Calculated properties

We ran r2SCAN+rVV10 on P3 Y7 (No. 186) and found that its electronic DOS at the Fermi energy is 0.68 per eV per atom.

When Ce6 Co1 Pu1 Sn2 (No. 225) is calculated with DFT-r2SCAN, the electronic DOS at the Fermi energy is 0.57 per eV per atom.

When Al4 Ru1 Sc1 (No. 51) is calculated with DFT-r2SCAN, the electronic DOS at the Fermi energy is 0.31 per eV per atom.

When Bi1 Cr1 Pd6 (No. 123) is calculated with DFT-r2SCAN, the electronic DOS at the Fermi energy is 0.77 per eV per atom.